First-principles data

## orthorhombic LaTeO (Cmce, #64)
SevenNet-l3i5 (machine-learned potential) results
bulk modulus: 69 GPa

## cubic copper(III) fluoride (Im-3, #204)
r2SCAN results
net magnetic moment: 0.00 μB/atom

## tetragonal PrCuSb2 (P4/nmm, #129)
r2SCAN results
states at the Fermi level: 0.32 per eV per atom

## a-Si24.6Al13.2O48.5N13.7
r2SCAN+rVV10 results
remark: a learned potential made the glass
electronic dielectric constant: 2.80
static dielectric constant: 6.36

## anorpiment (arsenic(III) sulfide), As-site Ge
the study of a defect (r2SCAN+rVV10, against HSE06's band edges, with one trapped carrier's self-interaction removed) results
defect's formation energy in mid-gap, under the growth that favours it: 0.74 eV

## tetragonal Hf2NbSb (P4/mmm, #123)
PBEsol results
elastic constant C13: 82.25 GPa
elastic constant C33: 249.4 GPa
elastic constant C44: 76.44 GPa
Drude plasma energy (mean over directions): 4.257 eV
Drude plasma energy (in the basal plane): 3.851 eV
Drude plasma energy (along c): 4.971 eV

## rhombohedral Rb4Dy3ScSe8 (R-3m, #166)
r2SCAN+rVV10 results
distance to the next valence band: 0.00 eV

## triclinic C15H15Br2Cu2N3O3 (P-1, #2)
r2SCAN+rVV10 results
elastic constant (C44): 16.1 GPa
elastic constant (C55): 3.6 GPa
elastic constant (C66): 4.7 GPa
elastic constant (C14): 1.3 GPa
elastic constant (C15): -0.4 GPa
elastic constant (C16): -0.1 GPa

## tetragonal dysprosium disulfide (P4/nmm, #129)
r2SCAN results
reflectance (450 nm): 13 %
reflectance (550 nm): 43 %
reflectance (633 nm): 61 %
reflectance (650 nm): 62 %

## monoclinic Ba2GeTe2Se2 (P21/m, #11), absolute temperature 300 K
r2SCAN+rVV10 results
frequency below which heat is carried in 100 nm grains (50%): 31 cm-1
frequency below which heat is carried in 100 nm grains (90%): 88 cm-1

## SmRhZn (Pnma)
r2SCAN results
unscreened plasma energy of free electrons: 3.89 eV
least unscreened plasma energy over polarisations: 3.00 eV
lowest plasmon: 13.10 eV
sunlight absorbed by an opaque piece: 40 %
daylight through a 10 nm film: 20 %
width of hyperbolic range: 0.00 eV

## orthorhombic tantala (Pmmn, #59), O-site Ge (site 1 of 3), 10% Ge-doped
r2SCAN+D3(BJ) results
remark: doubtful: the moment doesn't fit the electron count, so bands are partly filled on this k-mesh
net spin moment of the cell: 0.857 μB
largest spin moment on one atom: 0.294 μB